Simulation summary

Ca5Ni17Ge8 in Amm2 / r²SCAN / elastic constant (C44) 57.7 GPa / elastic constant (C55) 50.9 GPa / elastic constant (C66) 57.1 GPa
Hf2Ni3Sn2 in R3m / r²SCAN / elastic constant (C11) 238 GPa / elastic constant (C12) 121 GPa / elastic constant (C13) 98.7 GPa / elastic constant (C33) 235 GPa / elastic constant (C44) 56.6 GPa / elastic constant (C14) -20.7 GPa
europium zinc arsenide (Eu2Zn2As3) in C2/m / r²SCAN / elastic constant (C11) 111 GPa / elastic constant (C12) 24.3 GPa / elastic constant (C13) 34.2 GPa / elastic constant (C22) 116 GPa / elastic constant (C23) 48.1 GPa / elastic constant (C33) 89.9 GPa
intermetallic Sc8MgZr2 in C2/m / r²SCAN / elastic constant (C46) -0.8 GPa
CaAs2P in P-1 / r²SCAN / elastic constant (C44) 37.3 GPa / elastic constant (C55) 23.8 GPa / elastic constant (C66) 30.4 GPa / elastic constant (C14) 13.2 GPa / elastic constant (C15) -13.5 GPa / elastic constant (C16) 4.9 GPa
intermetallic Y4Ga2Sn5 in P2/m / r²SCAN / elastic constant (C46) 0.5 GPa
Sc3PSe2 in Immm / r²SCAN / elastic constant (C11) 159 GPa / elastic constant (C12) 33.3 GPa / elastic constant (C13) 67.6 GPa / elastic constant (C22) 223 GPa / elastic constant (C23) 38.5 GPa / elastic constant (C33) 147 GPa
Y5P4O in I4 / r²SCAN / elastic constant (C11) 182 GPa / elastic constant (C12) 51.5 GPa / elastic constant (C13) 24.1 GPa / elastic constant (C33) 193 GPa / elastic constant (C44) 45.8 GPa / elastic constant (C66) 57.5 GPa
lanthanum gold oxide (La2AuO2) in I4/mmm / r²SCAN / elastic constant (C11) 133 GPa / elastic constant (C12) 51.3 GPa / elastic constant (C13) 40.3 GPa / elastic constant (C33) 107 GPa / elastic constant (C44) 6.8 GPa / elastic constant (C66) 52.6 GPa
HoAl3 in R-3m / r²SCAN / elastic constant (C11) 135 GPa / elastic constant (C12) 35.6 GPa / elastic constant (C13) 54.7 GPa / elastic constant (C33) 173 GPa / elastic constant (C44) 78.0 GPa / elastic constant (C14) -3.0 GPa
intermetallic ScNiCuZn in F-43m / r²SCAN / elastic constant (C11) 157 GPa / elastic constant (C12) 108 GPa / elastic constant (C44) 62.5 GPa
ZrNa2Ge2O7 in P-1 / r²SCAN / elastic constant (C11) 165 GPa / elastic constant (C12) 67.2 GPa / elastic constant (C13) 40.3 GPa / elastic constant (C22) 121 GPa / elastic constant (C23) 44.5 GPa / elastic constant (C33) 139 GPa
intermetallic Y3RhIn5 in P-62m / r²SCAN / elastic constant (C11) 132 GPa / elastic constant (C12) 47.5 GPa / elastic constant (C13) 52.0 GPa / elastic constant (C33) 124 GPa / elastic constant (C44) 60.3 GPa
intermetallic Ba6Sr3Mg in P21/m / r²SCAN / elastic constant (C44) 5.1 GPa / elastic constant (C55) 4.2 GPa / elastic constant (C66) 5.3 GPa / elastic constant (C15) -0.6 GPa / elastic constant (C25) 0.0 GPa / elastic constant (C35) 0.0 GPa
nickel rhodium telluride (NiRh2Te4) in C2/m / r²SCAN / elastic constant (C11) 117 GPa / elastic constant (C12) 40.0 GPa / elastic constant (C13) 45.5 GPa / elastic constant (C22) 153 GPa / elastic constant (C23) 74.0 GPa / elastic constant (C33) 116 GPa
BaTiAs2O8 in P-3 / r²SCAN / elastic constant (C15) 1.8 GPa